DFT results

1. orthorhombic FeI3Cl4 (Imm2, orthorhombic): r2SCAN+U+rVV10 mean Bader charge on iron atoms 1.60 e, mean Bader charge on iodine atoms 0.25 e, mean Bader charge on chlorine atoms -0.58 e
2. Tl2Co(SO4)2·6H2O (P21/c): DFT-HSE06 maximum magnitude of the atomic-sphere moment μ(Co) 2.65 μB
3. tetragonal HoOCl (P4/nmm, tetragonal), electrons: DFT-HSE06 largest ratio of power factor to scattering time at 300 K 7.8 ×10¹⁰ W/(m K² s), largest ratio of power factor to scattering time at 600 K 38 ×10¹⁰ W/(m K² s), largest ratio of power factor to scattering time at 900 K 79 ×10¹⁰ W/(m K² s)
4. orthorhombic MgLaB3O7 (Cmme, orthorhombic): DFT-r2SCAN (remark: without LO-TO splitting) maximum zone-center phonon frequency (no LO-TO splitting) 1192 cm-1
5. trigonal Y2MgS3 (P-3m1, trigonal): DFT-PBEsol V/N 19.5 Å^3/atom
6. trigonal Np2H2TeS (P-3m1, trigonal): DFT-r2SCAN abs(m_spin) on Np (SOC) 3.20 μB
7. rhombohedral LiGe3SbTe5 (R3m, rhombohedral): G₀W₀@r2SCAN calculated G0W0 band gap 1.04 eV
8. tetragonal IrZr2 (I4/mcm, tetragonal): r2SCAN, from the Fermi surface mean plasma frequency 3.32 eV
9. monoclinic Ni7Pt5 (P2, monoclinic): DFT-r2SCAN average DOS within approximately ±0.4 eV of the Fermi level 0.926 states/eV per atom, DOS spin polarization near EF -59.39 %, maximum spin magnetic moment on a single atom 0.929 μB
10. orthorhombic RuCrP (Pnma, orthorhombic): r2SCAN shifted to the HSE06 gap calculated E_onset − Eg 0.20 eV, E_onset (direct absorption, α = 10/μm) 1.15 eV, 589 nm absorption coefficient due to k-conserving transitions 57 per μm, ideal solar cell efficiency for a 0.5 μm thick absorber with direct absorption only 5.3 %
11. C12H32CuLi2O18 (P1): r2SCAN+rVV10 number of electrons in occupied 3d states per Cu atom 9.3, occupied Cu 3d band centre relative to the VBM -2.01 eV, number of electrons in occupied 1s states per H atom 0.5, occupied H 1s band centre relative to the VBM -7.00 eV, number of electrons in occupied 2p states per C atom 2.4, occupied C 2p band centre relative to the VBM -6.33 eV
12. Cu6AuZn12 (R-3): DFT-r2SCAN N(EF) with SOC 0.23 per eV per atom